Computed values

## Be2ZnTe3 (Cmc2_1, #36), temperature: 300
Boltzmann equation in r2SCAN results
mean lattice thermal conductivity in r2SCAN at 300 K: 18.0 W/(m K)
lattice thermal conductivity in its worst direction at 300 K by the Boltzmann equation in r2SCAN: 16.86 W/(m K)
ratio of the best direction's lattice thermal conductivity to the worst's at 300 K by the Boltzmann equation in r2SCAN: 1.15
mean width of the phonons, as a share of their frequency, at 300 K by the Boltzmann equation in r2SCAN: 0.58 %
share of the lattice thermal conductivity that is tunnelling between modes at 300 K by the Boltzmann equation in r2SCAN: 0.67 %

## Ca2ZrO4 (Pbca), temperature: 300
Boltzmann equation in r2SCAN results
mean lattice thermal conductivity in r2SCAN at 300 K: 4.76 W/(m K)
lattice thermal conductivity in its worst direction at 300 K by the Boltzmann equation in r2SCAN: 4.51 W/(m K)
ratio of the best direction's lattice thermal conductivity to the worst's at 300 K by the Boltzmann equation in r2SCAN: 1.16
mean width of the phonons, as a share of their frequency, at 300 K by the Boltzmann equation in r2SCAN: 2.18 %
share of the lattice thermal conductivity that is tunnelling between modes at 300 K by the Boltzmann equation in r2SCAN: 14.29 %

## TaMgLaCaO6 (P2_1, #4), temperature: 300
Boltzmann equation in r2SCAN results
mean lattice thermal conductivity in r2SCAN at 300 K: 3.57 W/(m K)
lattice thermal conductivity in its worst direction at 300 K by the Boltzmann equation in r2SCAN: 3.44 W/(m K)
ratio of the best direction's lattice thermal conductivity to the worst's at 300 K by the Boltzmann equation in r2SCAN: 1.12
mean width of the phonons, as a share of their frequency, at 300 K by the Boltzmann equation in r2SCAN: 2.46 %
share of the lattice thermal conductivity that is tunnelling between modes at 300 K by the Boltzmann equation in r2SCAN: 12.68 %

## Ca2Ge3O8 (C2/m, #12), temperature: 300
Boltzmann equation in r2SCAN results
mean lattice thermal conductivity in r2SCAN at 300 K: 7.58 W/(m K)
lattice thermal conductivity in its worst direction at 300 K by the Boltzmann equation in r2SCAN: 5.99 W/(m K)
ratio of the best direction's lattice thermal conductivity to the worst's at 300 K by the Boltzmann equation in r2SCAN: 1.70
mean width of the phonons, as a share of their frequency, at 300 K by the Boltzmann equation in r2SCAN: 2.40 %
share of the lattice thermal conductivity that is tunnelling between modes at 300 K by the Boltzmann equation in r2SCAN: 6.00 %